Bi2Ga3CuSe2 [P-4m2]
functional: LDA
elastic constant C33: 73.31 GPa
elastic constant C44: 31.18 GPa
Poisson's ratio (Hill average): 0.319
longitudinal speed of sound in a polycrystal: 3.597 km/s
transverse speed of sound in a polycrystal: 1.855 km/s
elastic Debye temperature: 209.6 K

Bi2Zn2Ba3Sb2 [C2/m]
functional: HSE06
calculated band gap with spin-orbit coupling: 0.00 eV

U2AuSb4 [P-4m2]
functional: r2SCAN+rVV10
electrons per atom (filled shells, U 6d): 2.7
electrons per atom (filled shells, U 5f): 3.0
band centre from the Fermi level (filled shells, U 5f): -0.70 eV
electrons per atom (filled shells, Au 5d): 9.5
band centre from the Fermi level (filled shells, Au 5d): -5.38 eV
electrons per atom (filled shells, Sb 5s): 1.5

Pb6O10BN [Pmmn]
functional: r2SCAN+rVV10
field gradient Vzz (B): 2.59 ×10²¹ V/m²
field gradient's asymmetry (B): 0.17
quadrupole coupling size (B): 2.54 MHz
highest NQR line (B): 1.28 MHz
field gradient Vzz (N): -0.38 ×10²¹ V/m²
field gradient's asymmetry (N): 0.64

NbCaO4 [P-1], hole-type charge carriers
functional: r2SCAN+SOC
remark: The holes are so heavy that they may hop rather than move in bands, which the calculation assumes
highest power factor over relaxation time (300 K): 14 ×10¹⁰ W/(m K² s)
highest power factor over relaxation time (600 K): 11 ×10¹⁰ W/(m K² s)
highest power factor over relaxation time (900 K): 7.9 ×10¹⁰ W/(m K² s)

Ti4MgO8 [P1]
functional: HSE06
sizes of the largest moments within atomic spheres (Ti): 0.65 μB

Nb2Ge [Pnma]
functional: r²SCAN
formation energy: -0.51 eV/atom

Sc8Ru2Ga [Imm2], (010) surface, ending in half a plane of Sc2Ga over Sc
functional: r²SCAN
surface energy: 1.49 J/m2

AlVPt2 [P4/mmm]
functional: r²SCAN
largest spin moment within a sphere: 1.84 μB

Ag2Rh2Ba7 [P-1]
functional: r²SCAN
elastic constant (C11): 32.2 GPa
elastic constant (C12): 13.2 GPa
elastic constant (C13): 11.4 GPa
elastic constant (C22): 30.5 GPa
elastic constant (C23): 12.9 GPa
elastic constant (C33): 36.4 GPa

CoFr3H6 [Fm-3m]
functional: r²SCAN
volume: 19.0 Å³/atom

AlGaN2(100) [Pmc21] [wurtzite (11-20)] with a CaPdF6(01-12) [R-3] overlayer
functional: r2SCAN+rVV10
work of separation: 2.36 J/m²
shortest distance across: 1.75 Å
interface dipole: 1.25 eV

YScW2N6 [C2/c]
functional: r²SCAN
bulk modulus: 125 GPa

Mn2O3F [Amm2], at 600 K
functional: r2SCAN+U
median free path (heat carriers): 14 nm
median speed (heat carriers): 4.4 km/s
median lifetime (heat carriers): 3.2 ps

Al2Ca2O5 [Ima2]
functional: r²SCAN
remark: without LO-TO splitting
highest zone-center phonon: 825 cm-1

Be8CoTi3 [R3m]
functional: r²SCAN
nearest neighbours (Be–Be): 2.18 Å
nearest neighbours (Ti–Be): 2.53 Å
nearest neighbours (Co–Be): 2.56 Å